P63/mmc C(0001) on R-3m NaInSe2(10-14) by r²SCAN+rVV10 with HSE06 band edges (remark: this method failed a lab check: a barrier's change between two metals on one substrate) => electron barrier 0.608 eV, hole barrier 1.17 eV
interface between Cr(110) and ThO2(110) by r²SCAN+rVV10 with HSE06 band edges => electron barrier 1.84 eV
rutile-type IrO2(110)/orthorhombic perovskite BaTiO3(100) interface by r²SCAN+rVV10 with HSE06 band edges (remark: this method failed a lab check: a barrier's change between two metals on one substrate) => electron barrier 1.40 eV, hole barrier 2.11 eV
orthorhombic Pt3Ge2(001)/orthorhombic FeP2(010) interface by r²SCAN+rVV10 with HSE06 band edges (remark: this method failed a lab check: a barrier's change between two metals on one substrate) => electron barrier 0.33 eV, hole barrier 1.28 eV
CdTe(001) contacted by Zr5Si3 by r²SCAN with HSE06 band edges (remark: this method failed a lab check: a barrier's change between two contacts on one III–V crystal; this method failed a lab check: a barrier's change between two nitrides or other such compounds on Si or Ge) => electron barrier 0.35 eV, hole barrier 0.89 eV
diamond(001) contacted by PdIn by r²SCAN with HSE06 band edges (remark: this method failed its lab check) => electron barrier 4.45 eV, hole barrier 0.85 eV
GaN with an Al0.8B0.2O0.6N0.6 overlayer by r²SCAN with hybrid band edges (remark: a learned potential made the glass; this method failed a lab check: barrier for electrons) => electron barrier 2.09 eV
hexagonal NiSb(10-11)/trigonal Mg3Nb6O11(10-10) interface, fit 2 by r²SCAN+rVV10 with HSE06 band edges (remark: this method failed a lab check: a barrier's change between two metals on one substrate) => electron barrier 0.708 eV, hole barrier 0.473 eV
tetragonal TiSb2(110)/tetragonal ScPO4(110) interface by r²SCAN+rVV10 with HSE06 band edges (remark: this method failed a lab check: a barrier's change between two metals on one substrate) => electron barrier 1.91 eV, hole barrier 4.79 eV
Re(0001) on MgWO4(−111) (wolframite structure) by r²SCAN+rVV10 with HSE06 band edges => electron barrier 0.94 eV
Ag(001) on CaSnO3(001) (orthorhombic perovskite structure) by r²SCAN+rVV10 with HSE06 band edges => electron barrier 1.00 eV
R-3m PtCoO2(0001) on P-6m2 InSe(0001) by r²SCAN+rVV10 with HSE06 band edges (remark: this method failed a lab check: a barrier's change between two metals on one substrate) => electron barrier 0.204 eV, hole barrier 0.898 eV
Co(0001) on HfO2(101) (tetragonal zirconia structure) by r²SCAN+rVV10 with HSE06 band edges => electron barrier 2.65 eV
AlGaN2(0001) contacted by WRh3 by r²SCAN with HSE06 band edges (remark: this method failed its lab check) => electron barrier 2.38 eV, hole barrier 1.80 eV
α-Al(100)/C-type Dy2O3(110) interface by r²SCAN+rVV10 with HSE06 band edges (remark: this method failed a lab check: a barrier's change between two metals on one substrate; 4f levels left out) => electron barrier 1.15 eV, hole barrier 4.34 eV
single-layer GeSe/PtTe by r²SCAN+rVV10 with HSE06 band edges (remark: this method failed a lab check: a barrier's change between two contacts, against spectra) => electron barrier 1.424 eV, hole barrier 0.446 eV
NaCl-type NdS(100)/trigonal La2O3(0001) interface by r²SCAN+rVV10 with HSE06 band edges (remark: this method failed a lab check: a barrier's change between two metals on one substrate; 4f levels left out) => electron barrier 1.04 eV, hole barrier 4.24 eV
Au(001) on HfO2(101) (tetragonal zirconia structure) by r²SCAN+rVV10 with HSE06 band edges => electron barrier 2.69 eV; vs experiment: Au on HfO2: Schottky barrier for electrons = 3.7 eV (film, internal photoemission)
cubic LaB6(111)/InSe(0001) [P-6m2] interface by r²SCAN+rVV10 with HSE06 band edges (remark: this method failed a lab check: a barrier's change between two metals on one substrate) => electron barrier -0.39 eV, hole barrier 1.49 eV
4H-SiC(000-1) contacted by ScAs by r²SCAN with HSE06 band edges (remark: this method failed its lab check) => electron barrier 2.45 eV, hole barrier 0.68 eV
cubic NbN(100)/cubic CuI(110) interface by r²SCAN+rVV10 with HSE06 band edges (remark: this method failed a lab check: a barrier's change between two metals on one substrate) => electron barrier 1.03 eV, hole barrier 1.53 eV
cubic NbN(100)/chalcopyrite-type CuPN2(101) interface by r²SCAN+rVV10 with HSE06 band edges (remark: this method failed a lab check: a barrier's change between two metals on one substrate) => electron barrier 2.06 eV, hole barrier 1.23 eV
orthorhombic ScSi(010)/rhombohedral CuAlO2(01-12) interface by r²SCAN+rVV10 with HSE06 band edges (remark: this method failed a lab check: a barrier's change between two metals on one substrate) => electron barrier 1.04 eV, hole barrier 2.46 eV
4H-SiC(000-1) contacted by TiRe by r²SCAN with HSE06 band edges (remark: this method failed its lab check) => electron barrier 1.22 eV, hole barrier 1.91 eV
Fm-3m ThN(100) on P-4m2 InGaAs2(001) [zincblende (100)] by r²SCAN+rVV10 with HSE06 band edges (remark: this method failed a lab check: a barrier's change between two metals on one substrate) => electron barrier -0.0284 eV, hole barrier 0.587 eV
BAs(110) contacted by Zn by r²SCAN with HSE06 band edges (remark: this method failed a lab check: a barrier's change between two contacts on one III–V crystal; this method failed a lab check: a barrier's change between two nitrides or other such compounds on Si or Ge) => electron barrier 1.57 eV, hole barrier 0.19 eV
bct In(101)/rhombohedral B6As(10-11) interface by r²SCAN+rVV10 with HSE06 band edges (remark: this method failed a lab check: a barrier's change between two metals on one substrate) => electron barrier 2.10 eV, hole barrier 1.29 eV
interface between Ag(001) and Li2O(111) by r²SCAN+rVV10 with HSE06 band edges => electron barrier 4.51 eV
single-layer HfS2/RuO2(110) by r²SCAN+rVV10 with HSE06 band edges (remark: this method failed a lab check: a barrier's change between two contacts, against spectra) => electron barrier 0.636 eV, hole barrier 1.417 eV
GaN with an Al0.6Zr0.4O1.03N0.44 overlayer by r²SCAN with hybrid band edges (remark: a learned potential made the glass; this method failed a lab check: barrier for electrons) => electron barrier 1.373 eV
hexagonal Sr(10-11)/tetragonal InGaP2(112) [zincblende (110)] interface by r²SCAN+rVV10 with HSE06 band edges (remark: this method failed a lab check: a barrier's change between two metals on one substrate) => electron barrier 0.588 eV, hole barrier 1.19 eV
cubic FeRh(110)/rhombohedral B6As(10-11) interface by r²SCAN+rVV10 with HSE06 band edges (remark: this method failed a lab check: a barrier's change between two metals on one substrate) => electron barrier 1.52 eV, hole barrier 1.87 eV